r²SCAN gives Pd1 Ti4 in I4/mmm, No. 139 a logarithmic volume derivative of the magnetic moment of 2.38 and a bulk modulus (K) of 126 GPa.

r²SCAN predicts that Ir1 Mn1 Sn1 Ti1 in F-43m, No. 216 has a logarithmic volume derivative of the magnetic moment of 0.83 and a bulk modulus (K) of 162 GPa.

r²SCAN predicts that Ni3 Ti1 Zn2 in P4/mmm, No. 123 has a logarithmic volume derivative of the magnetic moment of 0.67 and a bulk modulus (K) of 169 GPa.

r²SCAN gives Ir6 Ti5 V1 in Immm, No. 71 a logarithmic volume derivative of the magnetic moment of 1.99 and a bulk modulus (K) of 244 GPa.

r²SCAN predicts that Au3 Ni1 Ti8 in P4/mmm, No. 123 has a logarithmic volume derivative of the magnetic moment of 9.10 and a bulk modulus (K) of 147 GPa.

r²SCAN gives Gd1 Ni1 Si2 in Cmcm, No. 63 a logarithmic volume derivative of the magnetic moment of 0.01 and a bulk modulus (K) of 127 GPa.

r²SCAN gives La2Rh4InSb3 in P-4m2 a logarithmic volume derivative of the magnetic moment of 2.62 and a bulk modulus (K) of 121 GPa.

r²SCAN predicts that As1 Ir1 O6 Zn1 in P-31c, No. 163 has a logarithmic volume derivative of the magnetic moment of 0.31 and a bulk modulus (K) of 147 GPa.

r²SCAN predicts that Ga2 Si1 V5 in I4/mcm, No. 140 has a logarithmic volume derivative of the magnetic moment of 5.09 and a bulk modulus (K) of 143 GPa.

r²SCAN gives Ir1 Rh1 Ti6 in Cmmm, No. 65 a logarithmic volume derivative of the magnetic moment of 1.61 and a bulk modulus (K) of 158 GPa.

r²SCAN predicts that Hf3FeCo8 in R3m has a logarithmic volume derivative of the magnetic moment of 0.96 and a bulk modulus (K) of 185 GPa.

r2SCAN+U gives In2 Mn1 O8 Sb1 in Cmmm, No. 65 a logarithmic volume derivative of the magnetic moment of 1.10 and a bulk modulus (K) of 177 GPa.

r²SCAN predicts that Al3 V13 in Amm2, No. 38 has a logarithmic volume derivative of the magnetic moment of 2.45 and a bulk modulus (K) of 144 GPa.

r²SCAN predicts that perovskite-type LuRh3B has a logarithmic volume derivative of the magnetic moment of 6.82 and a bulk modulus (K) of 205 GPa.

r²SCAN gives Fe3 Mo2 Si1 in P6_3/mmc, No. 194 a logarithmic volume derivative of the magnetic moment of 1.16 and a bulk modulus (K) of 217 GPa.

r²SCAN predicts that Co1 Ti2 V2 in I4/mmm, No. 139 has a logarithmic volume derivative of the magnetic moment of 2.66 and a bulk modulus (K) of 158 GPa.

r²SCAN gives ScZr2Co2 in P4/mbm a logarithmic volume derivative of the magnetic moment of 2.21 and a bulk modulus (K) of 108 GPa.

r²SCAN predicts that Ce1 Rh1 Si2 in Cmcm, No. 63 has a logarithmic volume derivative of the magnetic moment of 3.43 and a bulk modulus (K) of 104 GPa.

r²SCAN gives Hf5 Mn4 Zn1 in P4/mmm, No. 123 a logarithmic volume derivative of the magnetic moment of 1.17 and a bulk modulus (K) of 113 GPa.

r²SCAN predicts that Ag2CoCr2S6 in C2/m has a logarithmic volume derivative of the magnetic moment of 0.42 and a bulk modulus (K) of 55.1 GPa.

r²SCAN gives Co2 Ga1 Mo1 in P4/mmm, No. 123 a logarithmic volume derivative of the magnetic moment of 3.09 and a bulk modulus (K) of 167 GPa.

r²SCAN predicts that Ag7 Cu1 F12 in R-3, No. 148 has a logarithmic volume derivative of the magnetic moment of -0.02 and a bulk modulus (K) of 48.8 GPa.

r2SCAN+rVV10 gives CsYbS2 in P63/mmc a logarithmic volume derivative of the magnetic moment of -0.11 and a bulk modulus (K) of 45.1 GPa.

r²SCAN predicts that Cu2 Gd1 in Imma, No. 74 has a logarithmic volume derivative of the magnetic moment of 0.00 and a bulk modulus (K) of 80.8 GPa.

r²SCAN predicts that Ce3 Rh2 Si2 in Pbcm, No. 57 has a logarithmic volume derivative of the magnetic moment of 1.92 and a bulk modulus (K) of 80.4 GPa.

r²SCAN predicts that In2 Sr8 Zn1 in C2/m, No. 12 has a logarithmic volume derivative of the magnetic moment of 0.68 and a bulk modulus (K) of 18.1 GPa.

r²SCAN gives Co1 Fe3 in P-1, No. 2 a logarithmic volume derivative of the magnetic moment of 0.42 and a bulk modulus (K) of 197 GPa.

r²SCAN gives ordered La2AgIn0.5Al0.5 in R-3m, No. 166 a logarithmic volume derivative of the magnetic moment of -3.31 and a bulk modulus (K) of 50.2 GPa.

r²SCAN gives Ba5 Ga3 in I4/mcm, No. 140 a logarithmic volume derivative of the magnetic moment of 4.13 and a bulk modulus (K) of 17.9 GPa.

r²SCAN gives TaMn4Zn in F-43m a logarithmic volume derivative of the magnetic moment of 2.11 and a bulk modulus (K) of 123 GPa.

r²SCAN gives C1 Ga1 Ta1 V1 in P6_3mc, No. 186 a logarithmic volume derivative of the magnetic moment of 6.86 and a bulk modulus (K) of 195 GPa.

r²SCAN predicts that Ba2 O6 Rh1 Sc1 in Fm-3m, No. 225 has a logarithmic volume derivative of the magnetic moment of 0.11 and a bulk modulus (K) of 158 GPa.